{"formula": "Ca5Bi3O", "sg": "I4/mcm", "case": "(101) surface, ending in half a plane of Ca over Bi", "xc": "r²SCAN+rVV10", "surface energy [J/m²]": 0.8}
{"formula": "Ba1 Sr1 Zn4", "sg": "No. 44", "xc": "r2SCAN", "C44 [GPa]": 12.1, "C55 [GPa]": 10.5, "C66 [GPa]": 5.3}
{"formula": "Bi16 Ge1 O40 S7", "sg": "No. 1", "xc": "HSE06", "computed minimum direct band gap [eV]": 3.80, "computed E_gap with SO coupling [eV]": 3.04, "mass per unit volume [g/cc]": 7.55, "E_compound − E_competing phases [meV atom⁻¹]": 77}
{"formula": "Co1 H6 Na1 Rb2", "sg": "No. 164", "case": "+2.4% shear deformation between [0001] and [1-100]", "xc": "PBEsol", "onset energy of strong light absorption (abs. coeff. 10/μm) [eV]": 3.802, "optical reflectivity at a wavelength of 589 nm [%]": 11.01, "index of refraction at 589 nm": 1.991, "imaginary refractive index (589 nm)": 0.052, "index of refraction at 193 nm": 1.326, "imaginary refractive index (193 nm)": 0.631}
{"formula": "CsRuO4(O2)Cl", "sg": "P1", "xc": "r2SCAN", "remark": "the magnetic order is undecided", "magnetic moment per atom [μB/atom]": 0.0}
{"formula": "wurtzite CuH", "xc": "r2SCAN", "u_rms,∥c(Cu, 298 K) [Å]": 0.146, "rms vibrational amplitude of copper in a direction perpendicular to c at 298 K [Å]": 0.143, "u_rms,∥c(H, 298 K) [Å]": 0.174, "rms vibrational amplitude of hydrogen in a direction perpendicular to c at 298 K [Å]": 0.164}
{"formula": "hexagonal Pd2Si(11-21) deposited on orthorhombic YScO3(110)", "xc": "r²SCAN+rVV10", "remark": "this method failed a lab check: work of separation", "W_sep [J/m²]": 1.35}
{"formula": "B1 C2 Sc2 Ta2", "sg": "No. 1", "xc": "HSE06", "atomic volume [A^3/atom]": 14}